Q: What does DFT-PBEsol give for B2 PdSc?
A: The unit cell volume is 34.86 Å³ and the number of atoms in the cell is 2.

Q: What does r2SCAN+U give for WO3 in P6, No. 168?
A: The unit-cell volume is 684.0 Å³ and the number of atoms in the cell is 48.

Q: What does hybrid DFT (HSE06) give for PdRhWV in Pmmm, No. 47?
A: The conventional cell volume (Z = 1) is 56.15 Å³.

Task: estimate the RPBE result for Ge3TiO8 in Cmmm, No. 65.
Answer: volume of the unit cell (Z = 2) 264.6 Å³

Q: What does PET-OMat-S+D3(BJ) (machine-learned potential) give for TiZr2S5Se in Cm?
A: The volume of the conventional unit cell (Z = 2) is 379.6 Å³.

Task: estimate the PET-OMat-S (machine-learned potential) result for Cu2GeS3 in Imm2, No. 44.
Answer: unit cell volume (Z = 2) 225.7 Å³ and volume per atom 18.81 Å³

Task: estimate the DFT-PBEsol result for Mn2Ge in I4/mmm.
Answer: unit cell volume 151.9 Å³ and number of formula units Z 4

Task: estimate the r2SCAN+rVV10 result for NiTa2Te3 in P21/m, No. 11.
Answer: unit cell volume (Z = 2) 280.8 Å³

Task: estimate the PBE+D3(BJ) result for CdZnSe2 in P-4m2, No. 115.
Answer: unit-cell volume 92.18 Å³ and number of formula units Z 1

Task: estimate the HSE06+D3 result for Cu2SnTe2S in Cmc21.
Answer: cell volume 588.2 Å³ and number of atoms in the cell 24

Q: What does hybrid DFT (HSE06) give for Zn2AuRu in P4/mmm, No. 123?
A: The unit cell volume (4 atoms) is 57.54 Å³.

Task: estimate the DFT (r2SCAN) result for AlPd2HfSr in I-4m2, No. 119.
Answer: unit cell volume (Z = 2) 217.5 Å³

Task: estimate the PET-OMat-S (machine-learned potential) result for NiIr2Fe in P-6m2, No. 187.
Answer: volume of the unit cell 51.15 Å³, number of formula units Z 1 and volume per atom 12.79 Å³

Task: estimate the DFT (r2SCAN) result for GaRu2Dy2Si3 in P21/m, No. 11.
Answer: volume of the conventional unit cell 284.6 Å³ and number of formula units Z 2

Task: estimate the vdW-DF3-opt2 result for Ta2Nb in Fd-3m, No. 227.
Answer: cell volume (Z = 8) 447.0 Å³

Q: What does MS2 give for CuCAsS in R3m?
A: The unit cell volume (hexagonal axes) is 246.5 Å³ and the number of atoms in the cell is 12.